DFT results

| Crystal | Space group | Theory | Result |
|---|---|---|---|
| Sc-Mn-Al compound ScMnAl | Amm2 | r2SCAN meta-GGA | energy above hull 23 meV/atom; cohesive energy 4.00 eV/atom; states at Fermi level 0.62 per eV per atom; unenhanced Sommerfeld coefficient 4.38 mJ/(mol K²); density 4.02 g/cm³ |
| Ba-Mg-In compound BaMg9In3 | C2/m | r2SCAN meta-GGA | energy above hull 31 meV/atom; cohesive energy 2.06 eV/atom; states at Fermi level 0.34 per eV per atom; unenhanced Sommerfeld coefficient 10.4 mJ/(mol K²); density 3.59 g/cm³ |
| Fe-Ni compound Fe4Ni3 | P6/mmm | r2SCAN meta-GGA | energy above hull 87 meV/atom; cohesive energy 4.67 eV/atom; states at Fermi level 0.48 per eV per atom; unenhanced Sommerfeld coefficient 7.91 mJ/(mol K²); density 8.19 g/cm³ |
| Ba4Zn5Al | I4mm | r2SCAN meta-GGA | energy above hull 98 meV/atom; cohesive energy 2.04 eV/atom; states at Fermi level 0.45 per eV per atom; unenhanced Sommerfeld coefficient 10.5 mJ/(mol K²); density 4.64 g/cm³ |
| La-Zn-Ga compound La2Zn6Ga3 | P-62m | r2SCAN meta-GGA | energy above hull 73 meV/atom; cohesive energy 2.73 eV/atom; states at Fermi level 0.48 per eV per atom; unenhanced Sommerfeld coefficient 12.5 mJ/(mol K²); density 6.79 g/cm³ |
| ScCu5Ga7 | Imm2 | r2SCAN meta-GGA | energy above hull 31 meV/atom; cohesive energy 3.57 eV/atom; states at Fermi level 0.24 per eV per atom; unenhanced Sommerfeld coefficient 7.5 mJ/(mol K²); density 7.57 g/cm³ |
| Mn-Cu-Al compound MnCuAl | P4/nmm | r2SCAN meta-GGA | energy above hull 68 meV/atom; cohesive energy 3.76 eV/atom; states at Fermi level 0.38 per eV per atom; unenhanced Sommerfeld coefficient 2.70 mJ/(mol K²); density 6.14 g/cm³ |
| Nb2V3Ge (niobium vanadium germanide) | P6_3/mmc | r2SCAN meta-GGA | energy above hull 21 meV/atom; cohesive energy 5.41 eV/atom; states at Fermi level 0.95 per eV per atom; unenhanced Sommerfeld coefficient 13.38 mJ/(mol K²); density 7.60 g/cm³ |
| La2IBr2 | C2/m | r2SCAN+rVV10 | energy above hull 43 meV/atom; cohesive energy 4.30 eV/atom; states at Fermi level 0.42 per eV per atom; unenhanced Sommerfeld coefficient 4.95 mJ/(mol K²); density 5.65 g/cm³; formation energy with spin-orbit coupling -1.714 eV/atom |
| Sc-Ir-Ga compound Sc8IrGa3 | P6_3mc | r2SCAN meta-GGA | energy above hull 0.0 meV/atom; cohesive energy 4.65 eV/atom; states at Fermi level 0.12 per eV per atom; unenhanced Sommerfeld coefficient 3.2 mJ/(mol K²); density 5.14 g/cm³; formation energy with spin-orbit coupling -0.657 eV/atom |
| ZnIn3Ga3Ge2 (zinc indium gallium germanide) | P-62m | r2SCAN meta-GGA | energy above hull 133 meV/atom; cohesive energy 2.64 eV/atom; states at Fermi level 0.39 per eV per atom; unenhanced Sommerfeld coefficient 8.19 mJ/(mol K²); density 6.80 g/cm³ |
| Ta5Nb4V | P4/mmm | r2SCAN meta-GGA | energy above hull 32 meV/atom; cohesive energy 7.01 eV/atom; states at Fermi level 1.22 per eV per atom; unenhanced Sommerfeld coefficient 28.7 mJ/(mol K²); density 12.46 g/cm³; formation energy with spin-orbit coupling 0.005 eV/atom |
| Y-Rh-Cu compound Y2RhCu | P2_1/m | r2SCAN meta-GGA | energy above hull 0.0 meV/atom; cohesive energy 4.98 eV/atom; states at Fermi level 0.77 per eV per atom; unenhanced Sommerfeld coefficient 7.28 mJ/(mol K²); density 6.68 g/cm³ |
| Ti-Ru-Al compound TiRu4Al3 | I4/mmm | r2SCAN meta-GGA | energy above hull 0.0 meV/atom; cohesive energy 5.87 eV/atom; states at Fermi level 0.80 per eV per atom; unenhanced Sommerfeld coefficient 15.12 mJ/(mol K²); density 8.16 g/cm³ |
| HfPd6Zn5 | Cmmm | r2SCAN meta-GGA | energy above hull 16 meV/atom; cohesive energy 3.81 eV/atom; states at Fermi level 0.25 per eV per atom; unenhanced Sommerfeld coefficient 7.2 mJ/(mol K²); density 10.84 g/cm³; formation energy with spin-orbit coupling -0.613 eV/atom |
| V-Ru-Bi compound VRuBi | P4/nmm | r2SCAN+rVV10 | energy above hull 115 meV/atom; cohesive energy 4.83 eV/atom; states at Fermi level 0.58 per eV per atom; unenhanced Sommerfeld coefficient 4.11 mJ/(mol K²); density 10.84 g/cm³; formation energy with spin-orbit coupling -0.073 eV/atom |